Calculated properties

At the r2SCAN+rVV10 level, Pu2Cl3F [C2/m] shows a calculated band gap including spin-orbit coupling of 0.00 eV.
At the r2SCAN+rVV10 level, CsK2TlBr6 [R3] shows an average Bader charge of Cs of 0.85 e, an average Bader charge of K of 0.85 e, an average Bader charge of Tl of 1.19 e and an average Bader charge of Br of -0.62 e.
According to HSE06 hybrid DFT, Au on Y's site in amorphous Y2O3 (mean over sites) (remark: this method failed its lab check; a learned potential made the glass; the carrier often lies away from the defect) has a (1+/0) charge transition level above the VBM of 0.98 eV and a (1+/0) charge transition level below the CBM of 4.22 eV.
At the r2SCAN + SOC level, electrons in monoclinic SrAgScTe₃ [P2₁/m] (remark: The undoped crystal's own electrons and holes change the coefficient by 10 μV/K or more up to 10¹⁸ per cm³ at 600 K and up to 10¹⁹ at 900 K, and the second set's often at heavier doping and lower temperature too. Those values hang on the gap, and on giving electrons and holes the same relaxation time. r2SCAN usually makes a gap too narrow. HSE06 gives these bands a gap of 0.81 eV) shows a maximum power factor divided by relaxation time at room temperature of 4.7 ×10¹⁰ W/(m K² s), a maximum power factor divided by relaxation time at 600 K of 10 ×10¹⁰ W/(m K² s) and a maximum power factor divided by relaxation time at 900 K of 16 ×10¹⁰ W/(m K² s).
According to r2SCAN shifted to the HSE06 gap, RbHB2P2O9 [P21/c] has an index of refraction at 589 nm for light polarized 33° from the c-axis of 1.54, a principal refractive index at 589 nm (40° from a) of 1.55 and a refractive index nb at 589 nm of 1.56.
According to HSE06 + SOC, holes in orthorhombic distrontium cerate (Sr₂CeO₄) [Pbam] has a Seebeck coefficient (1e+18 cm⁻³ doping, 900 K) of 812 μV/K, a Seebeck coefficient (1e+19 cm⁻³ doping, 900 K) of 614 μV/K, a Seebeck coefficient (1e+20 cm⁻³ doping, 900 K) of 416 μV/K and a Seebeck coefficient (1e+21 cm⁻³ doping, 900 K) of 220 μV/K.
According to r2SCAN+rVV10, monoclinic K₃Ce₂NpSe₆ [C2/m] has a magnetic moment at the Ce site of 1.03 μB and a magnetic moment at the Np site of 3.71 μB.
At the r2SCAN meta-GGA level, rhombohedral Eu₂(SO₄)₃ [R3̄c] shows a magnetic moment at the Eu site of 5.94 μB.
According to r2SCAN+rVV10, orthorhombic VMnIrNi [Pmmm] (-1% strain applied along the [100] axis) (remark: doubtful) has a magnetization M of 0.59 μB per atom.
At the r2SCAN meta-GGA level, Ta3Zn2N [P4132] shows an interband ε2 at 0.5 eV of 59, an interband ε2 at 0.75 eV of 38, an interband ε2 at 1 eV of 31, an interband ε2 at 1.25 eV of 31, an interband ε2 at 1.5 eV of 30 and an interband ε2 at 2 eV of 26.
According to r2SCAN meta-GGA, TaNbB [Cmcm] has a real permittivity ε′ at 633 nm of 5.0 and an ε″(633 nm) of 20.
At the r2SCAN meta-GGA level, La2YAu3 [Cmmm] shows a crystallographic density Dx of 10.4 g/cc.
According to r2SCAN+rVV10, rhombohedral boron monoselenide (BSe) [R3̄m] (evaluated at temperature T = 600 K) has a phonon frequency below which 50% of the heat is carried for a grain size of 100 nm of 141 cm^-1 and a phonon frequency below which 90% of the heat is carried for a grain size of 100 nm of 214 cm^-1.
At the r2SCAN meta-GGA level, tetragonal Ca₂SiO₃Cl₂ [I4/m] shows an electron Fröhlich coupling constant of 2.95, a polaron binding energy for electrons of 142 meV, an e⁻ polaron eff. mass of 0.90 m_e, a Fröhlich polaron coupling constant for holes of 9.49 and an average LO phonon energy of 46 meV.
At the r2SCAN meta-GGA level, rhombohedral ordered Mg₀.₅Hg₀.₅S [R3m] (remark: signs depend on the cell's orientation) shows an electronic contribution to the Pockels coefficient r22 of -3.23 pm/V, an electronic contribution to the Pockels coefficient r51 of -0.42 pm/V, an electronic contribution to the Pockels coefficient r33 of 2.87 pm/V and an electronic contribution to the Pockels coefficient r13 of -0.39 pm/V.
According to r2SCAN meta-GGA, Y2InAl [P4/mmm] has a ΔHf of -0.50 eV/atom.
According to r2SCAN shifted to the HSE06 gap, perovskite PrRhO₃ (remark: 4f levels left out) has a calculated absorption edge offset above Eg of 0.26 eV, a direct absorption onset at α = 10 μm⁻¹ of 2.75 eV, a linear absorption coefficient (direct transitions, 589 nm) of 0.00 per μm and an ideal solar cell efficiency for a 0.5 μm thick absorber with direct absorption only of 12.5 %.
According to HSE06 hybrid DFT, a (001) film of In₆GaBi₂ (about 8 Å thick, orientation given in the ordered crystal's axes, with magnesium in place of the outermost indium) has an electronic density of states near the Fermi level (within about 0.2 eV) of 0.424 states/eV per atom.
According to HSE06 hybrid DFT, KCoUTe3 [Cmcm] has a calculated smallest direct band-gap energy Eg,dir of 1.41 eV.
According to r2SCAN meta-GGA, CaB3O4(OH)3 [P21/c] has a modulus of elasticity in shear of 38.6 GPa, a modulus of elasticity in tension of 97.7 GPa, a Poisson's ratio σ of 0.27, a crystallographic density Dx of 2.57 g/cc, a bulk modulus of 64.0 GPa and a universal anisotropy factor AU of 1.8.
At the r2SCAN+U level, tetragonal ZnNi₂O₄ [I4₁/a] (evaluated at temperature T = 300 K) shows a percentage ratio of third-order to harmonic forces under classical thermal sampling of 15, a four-phonon percentage of the total scattering rate of heat-carrying phonons of 3 and a coherence contribution to lattice thermal conductivity in percent of 2.
At the r2SCAN with HSE06 band edges level, VFe deposited on β-Ga₂O₃(100) (remark: this method failed its lab check) shows an Ec − EF at the interface of -0.01 eV and an EF − Ev at the interface of 4.19 eV.
According to r2SCAN meta-GGA, monoclinic Zr₃ZnGa₃ [C2/m] has a modulus of elasticity in shear of 77.8 GPa, a modulus of elasticity in tension of 192 GPa, a Poisson's ratio σ of 0.24, a crystallographic density Dx of 7.10 g/cc, a bulk modulus of 122 GPa and a universal anisotropy factor AU of 0.48.
According to r2SCAN meta-GGA, the (001) surface of HfAs [Cmcm] (17.5 Å film) has a γ_surf of 1.82 J/m2.